DFT results

We ran r²SCAN+rVV10 on YbPd(110) deposited on CaO₂(001) (remark: this method failed a lab check: work of separation) and found that its work of separation per unit area is 4.98 J m-2. When Br₆In₃RbTl₂ in C2/m is calculated with DFT-HSE06, the calculated direct band gap is 2.54 eV, the calculated electronic band gap Eg with SOC included is 2.40 eV and the calculated lowest direct bandgap including spin-orbit interaction is 2.43 eV. We ran r²SCAN+rVV10 on Br₃EuFr in Cmcm and found that its hole effective mass along the a axis is 24 m₀ and its mh* along c is 24 m₀. When Ga₂GeTe in I4̄2d is calculated with r²SCAN+rVV10, Reuss's bound at 300 K, the Reuss bulk modulus KR at 300 K (r2SCAN) is 53.8 GPa. When C₁₂H₂₄Cl₂CuMn₂N₄O₈ in P1̄ is calculated with r²SCAN+rVV10, the G-modulus is 9.5 GPa, the modulus of elasticity in tension is 24.5 GPa, the ν is 0.29, the crystallographic density Dx is 1.97 g cm⁻³, the modulus of hydrostatic compression is 18.5 GPa and the A^U is 0.98. We ran DFT-r2SCAN on Fe₂P₃S in Pm and found that its G-modulus is 141 GPa, its modulus of elasticity in tension is 327 GPa, its ν is 0.16, its crystallographic density Dx is 5.03 g cm⁻³, its modulus of hydrostatic compression is 153 GPa and its A^U is 0.85. We ran DFT-r2SCAN on the B₈Ca₂₃HgO₂₄Sb₈ (011̄1) surface in P3 and found that its surface energy per unit area is 0.92 J m-2. When CuKS₂TeZr in Cmcm is calculated with r²SCAN+rVV10, the density of states at the Fermi level with spin-orbit coupling is 0.08 per eV per atom. When kesterite copper zinc tin selenide in I4̄ is calculated with DFT-PBEsol, the heat of formation is -0.37 eV per atom. When Cu2ZnSnSe4 (I-4) is measured, the formation enthalpy is -0.50773 eV/atom (298 K, calorimetry from elements). We ran DFT-r2SCAN on Sc2O in I41/amd and found that its G-modulus is 75.0 GPa, its modulus of elasticity in tension is 186 GPa, its ν is 0.24, its crystallographic density Dx is 3.78 g cm⁻³, its modulus of hydrostatic compression is 120 GPa and its A^U is 0.13. We ran DFT-r2SCAN on BiGa₃In in C2/m and found that its magnitude of e²qQ/h at the Bi site is 124 MHz and its Bi NQR frequency ν_NQR (highest line) is 20.7 MHz. We ran r²SCAN+rVV10 on Al₂Br₈Rb in C2/m and found that its distance between the nearest aluminum and bromine atoms is 2.28 Å and its distance between the nearest rubidium and bromine atoms is 3.51 Å. We ran r²SCAN with spin–orbit coupling on CeMgNa₂S₄ in P2/m and found that its VB spin splitting is 0.00 meV, its α (VB spin splitting) is 0.00 eV Å, its conduction-band spin splitting is 0.00 meV and its k-linear conduction-band spin-splitting coefficient is 0.00 eV Å. When the C_Al–C_Al complex in corundum (aluminum(III) oxide) is calculated with DFT-r2SCAN (remark: C_Al–C_Al(-6) may not be converged; the host may rearrange around C_Al(-3)), the binding energy Eb (energy cost of separating the pair) for C_Al³⁻ + C_Al³⁻ → (C_Al-C_Al)⁶⁻ is 2.78 eV. We ran r²SCAN+rVV10 on LaOF(001) deposited on Rh(100) (remark: this method missed its lab check) and found that its zero-frequency relative permittivity of the film in the normal direction is 10.7. We ran DFT-r2SCAN on IrP3O9 in Cc and found that its hull distance is 16 meV per atom, its cohesive energy Ec is 5.22 eV per atom, its crystallographic density Dx is 4.44 g cm⁻³ and its spin-orbit-corrected formation energy per atom is -1.933 eV per atom.